Simulation summary

r²SCAN predicts that rock-salt hafnium carbide has an interband imaginary permittivity ε″ at 0.5 eV of 24, an interband imaginary permittivity ε″ at 0.75 eV of 30, an interband imaginary permittivity ε″ at 1 eV of 25, an interband imaginary permittivity ε″ at 1.25 eV of 20, an interband imaginary permittivity ε″ at 1.5 eV of 17 and an interband imaginary permittivity ε″ at 2 eV of 14. r²SCAN gives Pd4BiAs (C2/c) an interband imaginary permittivity ε″ at 3 eV of 13 and an interband imaginary permittivity ε″ at 5 eV of 7.3. r²SCAN predicts that Y2TiPd3Ga4 (P-4m2) has an interband imaginary permittivity ε″ at 3 eV of 7.9 and an interband imaginary permittivity ε″ at 5 eV of 6.7. r²SCAN predicts that SrMg9Ag2 (I4_1/amd) has an interband imaginary permittivity ε″ at 3 eV of 5.3 and an interband imaginary permittivity ε″ at 5 eV of 1.3. r²SCAN predicts that HfCuGa5 (P4/mmm) has an interband imaginary permittivity ε″ at 0.5 eV of 82, an interband imaginary permittivity ε″ at 0.75 eV of 63, an interband imaginary permittivity ε″ at 1 eV of 57, an interband imaginary permittivity ε″ at 1.25 eV of 38, an interband imaginary permittivity ε″ at 1.5 eV of 31 and an interband imaginary permittivity ε″ at 2 eV of 27. r2SCAN+rVV10 predicts that Ca2Bi (P4/nmm) has an interband imaginary permittivity ε″ at 3 eV of 20 and an interband imaginary permittivity ε″ at 5 eV of 5.5. r²SCAN predicts that Ba2Pt3InSn4 (P-4m2) has an interband imaginary permittivity ε″ at 0.5 eV of 51, an interband imaginary permittivity ε″ at 0.75 eV of 33, an interband imaginary permittivity ε″ at 1 eV of 24, an interband imaginary permittivity ε″ at 1.25 eV of 24, an interband imaginary permittivity ε″ at 1.5 eV of 20 and an interband imaginary permittivity ε″ at 2 eV of 16. r²SCAN gives RhAuAl2 (Cm) an interband imaginary permittivity ε″ at 0.5 eV of 28, an interband imaginary permittivity ε″ at 0.75 eV of 28, an interband imaginary permittivity ε″ at 1 eV of 22, an interband imaginary permittivity ε″ at 1.25 eV of 21, an interband imaginary permittivity ε″ at 1.5 eV of 21 and an interband imaginary permittivity ε″ at 2 eV of 20. r²SCAN gives LaNbSn3 (P6_3/mmc) an interband imaginary permittivity ε″ at 3 eV of 18 and an interband imaginary permittivity ε″ at 5 eV of 10. r²SCAN gives Ba2Pd6AlSn (C2/m) an interband imaginary permittivity ε″ at 0.5 eV of 36, an interband imaginary permittivity ε″ at 0.75 eV of 28, an interband imaginary permittivity ε″ at 1 eV of 21, an interband imaginary permittivity ε″ at 1.25 eV of 19, an interband imaginary permittivity ε″ at 1.5 eV of 19 and an interband imaginary permittivity ε″ at 2 eV of 19. r²SCAN predicts that Ca3Ni4As4 (Immm) has an interband imaginary permittivity ε″ at 3 eV of 6.2 and an interband imaginary permittivity ε″ at 5 eV of 7.0. r²SCAN predicts that RhIn3 (Cmcm) has an interband imaginary permittivity ε″ at 3 eV of 19 and an interband imaginary permittivity ε″ at 5 eV of 7.3. r²SCAN predicts that Ni6ZnAl (P-6m2) has an interband imaginary permittivity ε″ at 0.5 eV of 75, an interband imaginary permittivity ε″ at 0.75 eV of 64, an interband imaginary permittivity ε″ at 1 eV of 59, an interband imaginary permittivity ε″ at 1.25 eV of 40, an interband imaginary permittivity ε″ at 1.5 eV of 32 and an interband imaginary permittivity ε″ at 2 eV of 21. r²SCAN gives ScRhGa (Pnma) an interband imaginary permittivity ε″ at 3 eV of 15 and an interband imaginary permittivity ε″ at 5 eV of 8.7. r²SCAN gives Y2ZrZn6 (P6/mmm) an interband imaginary permittivity ε″ at 0.5 eV of 57, an interband imaginary permittivity ε″ at 0.75 eV of 39, an interband imaginary permittivity ε″ at 1 eV of 22, an interband imaginary permittivity ε″ at 1.25 eV of 22, an interband imaginary permittivity ε″ at 1.5 eV of 22 and an interband imaginary permittivity ε″ at 2 eV of 13. r²SCAN predicts that La8RuRh2 (C2/m) has an interband imaginary permittivity ε″ at 3 eV of 11 and an interband imaginary permittivity ε″ at 5 eV of 5.5.